Computed values

1. K5Hf2F13 (space group C2/m), at 300 K: r²SCAN frequency below which heat is carried in 100 nm grains (50%) 39 cm-1, frequency below which heat is carried in 100 nm grains (90%) 209 cm-1
2. In1 S4 Sc1 Zn1 (space group Imma, orthorhombic), T = 600 K: r²SCAN frequency below which heat is carried in 100 nm grains (50%) 50 cm-1, frequency below which heat is carried in 100 nm grains (90%) 172 cm-1
3. Ca1 Mn2 O6 Sn1 (space group R3, rhombohedral), T = 300 K: r²SCAN+U frequency below which heat is carried in 100 nm grains (50%) 90 cm-1, frequency below which heat is carried in 100 nm grains (90%) 203 cm-1
4. Al1 Au1 Cr4 S8 (space group F-43m, cubic), T = 300 K: r²SCAN frequency below which heat is carried in 100 nm grains (50%) 118 cm-1, frequency below which heat is carried in 100 nm grains (90%) 232 cm-1
5. CaFe2O4 (space group Pnma), at 300 K: r²SCAN+U frequency below which heat is carried in 100 nm grains (50%) 117 cm-1, frequency below which heat is carried in 100 nm grains (90%) 258 cm-1
6. O8 Pd1 S2 (space group C2/m, monoclinic), T = 600 K: r²SCAN+rVV10 frequency below which heat is carried in 100 nm grains (50%) 81 cm-1
7. In3AlO6 (space group R-3), at 300 K: r²SCAN frequency below which heat is carried in 100 nm grains (50%) 78 cm-1, frequency below which heat is carried in 100 nm grains (90%) 168 cm-1
8. Mn4 Rh1 S8 (space group C2/m, monoclinic), T = 300 K: r²SCAN frequency below which heat is carried in 100 nm grains (50%) 70 cm-1, frequency below which heat is carried in 100 nm grains (90%) 143 cm-1
9. 2H-LaBr2 (space group P63/mmc), at 600 K: r²SCAN+rVV10 frequency below which heat is carried in 100 nm grains (50%) 47 cm-1, frequency below which heat is carried in 100 nm grains (90%) 92 cm-1
10. Ba3Sr9Al4O16F4 (space group P422), at 600 K: r²SCAN frequency below which heat is carried in 100 nm grains (50%) 76 cm-1, frequency below which heat is carried in 100 nm grains (90%) 411 cm-1
11. Bi2ScInO6 (space group R3), at 300 K: r²SCAN frequency below which heat is carried in 100 nm grains (50%) 48 cm-1, frequency below which heat is carried in 100 nm grains (90%) 173 cm-1
12. Gd1 K1 S2 (space group R-3m, rhombohedral), T = 300 K: r²SCAN+rVV10 frequency below which heat is carried in 100 nm grains (50%) 75 cm-1, frequency below which heat is carried in 100 nm grains (90%) 136 cm-1
13. Bi2 I1 O4 Sm1 (space group P4/mmm, tetragonal), T = 300 K: r²SCAN frequency below which heat is carried in 100 nm grains (50%) 71 cm-1, frequency below which heat is carried in 100 nm grains (90%) 295 cm-1
14. NaLuS2 (space group R-3m), at 300 K: r²SCAN frequency below which heat is carried in 100 nm grains (50%) 78 cm-1, frequency below which heat is carried in 100 nm grains (90%) 170 cm-1
15. Cu4 Na1 O12 Te2 Tl3 (space group C2/m, monoclinic), T = 300 K: r²SCAN frequency below which heat is carried in 100 nm grains (50%) 144 cm-1, frequency below which heat is carried in 100 nm grains (90%) 391 cm-1
16. Al4 O12 Sb2 Sr1 (space group I4/m, tetragonal), T = 300 K: r²SCAN frequency below which heat is carried in 100 nm grains (50%) 115 cm-1, frequency below which heat is carried in 100 nm grains (90%) 360 cm-1
17. Co1 Cr1 Cu1 O4 (space group P4122, tetragonal), T = 300 K: r²SCAN+U frequency below which heat is carried in 100 nm grains (50%) 131 cm-1, frequency below which heat is carried in 100 nm grains (90%) 318 cm-1
18. Pd1 Rb2 Te2 (space group Immm, orthorhombic), T = 300 K: r²SCAN+rVV10 frequency below which heat is carried in 100 nm grains (50%) 36 cm-1, frequency below which heat is carried in 100 nm grains (90%) 73 cm-1
19. Ca1 Hf1 La2 O6 (space group P21/c, monoclinic), T = 300 K: r²SCAN frequency below which heat is carried in 100 nm grains (50%) 54 cm-1, frequency below which heat is carried in 100 nm grains (90%) 261 cm-1
20. F5 Na1 O1 Rb2 V1 (space group I4mm, tetragonal), T = 300 K: r²SCAN+U frequency below which heat is carried in 100 nm grains (50%) 52 cm-1, frequency below which heat is carried in 100 nm grains (90%) 146 cm-1
21. Sr2TeI2 (space group P-3m1), at 300 K: r²SCAN+rVV10 frequency below which heat is carried in 100 nm grains (50%) 38 cm-1, frequency below which heat is carried in 100 nm grains (90%) 86 cm-1
22. NaSi (sodium monosilicide) (space group C2/c, monoclinic), T = 300 K: r²SCAN frequency below which heat is carried in 100 nm grains (50%) 42 cm-1, frequency below which heat is carried in 100 nm grains (90%) 136 cm-1
23. Ge2ON2 (space group Imm2), at 300 K: r²SCAN frequency below which heat is carried in 100 nm grains (50%) 130 cm-1, frequency below which heat is carried in 100 nm grains (90%) 268 cm-1
24. H6 Os1 Sr2 (space group Fm-3m, cubic), T = 300 K: r²SCAN frequency below which heat is carried in 100 nm grains (50%) 84 cm-1, frequency below which heat is carried in 100 nm grains (90%) 132 cm-1